| compound | symmetry | method | result |
|---|---|---|---|
| Ba2Au3AlSn4 | P-4m2, tetragonal | DFT-r2SCAN | formation energy relative to the convex hull 42 meV/atom; cohesive energy per atom 3.69 eV/atom; DOS(EF) 0.37 per eV per atom; unenhanced Sommerfeld coefficient γ 8.6 mJ/(mol K²); calculated density 8.66 g/cm3; ΔHf (incl. SOC) -0.605 eV/atom |
| ordered Ba0.5Ca0.5Sn2 | F-43m, cubic | DFT-r2SCAN | formation energy relative to the convex hull 175 meV/atom; cohesive energy per atom 3.31 eV/atom; DOS(EF) 0.17 per eV per atom; unenhanced Sommerfeld coefficient γ 1.17 mJ/(mol K²); calculated density 5.89 g/cm3; ΔHf (incl. SOC) -0.446 eV/atom |
| Ca8Pd5Au | I-4, tetragonal | DFT-r2SCAN | formation energy relative to the convex hull 66 meV/atom; cohesive energy per atom 3.50 eV/atom; DOS(EF) 0.42 per eV per atom; unenhanced Sommerfeld coefficient γ 13.7 mJ/(mol K²); calculated density 4.99 g/cm3; ΔHf (incl. SOC) -0.596 eV/atom |
| SrPd2In | P6_3/mmc, hexagonal | DFT-r2SCAN | formation energy relative to the convex hull 13 meV/atom; cohesive energy per atom 3.79 eV/atom; DOS(EF) 0.44 per eV per atom; unenhanced Sommerfeld coefficient γ 4.12 mJ/(mol K²); calculated density 7.27 g/cm3 |
| TaNi14Cu | P4/mmm, tetragonal | DFT-r2SCAN | formation energy relative to the convex hull 54 meV/atom; cohesive energy per atom 4.84 eV/atom; DOS(EF) 1.12 per eV per atom; unenhanced Sommerfeld coefficient γ 42.2 mJ/(mol K²); calculated density 10.08 g/cm3; ΔHf (incl. SOC) -0.033 eV/atom |
| Ti4VNi3 | P4/mmm, tetragonal | DFT-r2SCAN | formation energy relative to the convex hull 49 meV/atom; cohesive energy per atom 4.93 eV/atom; DOS(EF) 1.12 per eV per atom; unenhanced Sommerfeld coefficient γ 21.12 mJ/(mol K²); calculated density 6.24 g/cm3 |
| ZrPd14Ag | P4/mmm, tetragonal | DFT-r2SCAN | formation energy relative to the convex hull 20 meV/atom; cohesive energy per atom 4.36 eV/atom; DOS(EF) 1.02 per eV per atom; unenhanced Sommerfeld coefficient γ 38.4 mJ/(mol K²); calculated density 11.43 g/cm3 |
| TiNb2Sn | P42/mmc | DFT-r2SCAN | formation energy relative to the convex hull 44 meV/atom; cohesive energy per atom 5.45 eV/atom; DOS(EF) 1.15 per eV per atom; unenhanced Sommerfeld coefficient γ 10.88 mJ/(mol K²); calculated density 7.92 g/cm3; ΔHf (incl. SOC) -0.248 eV/atom |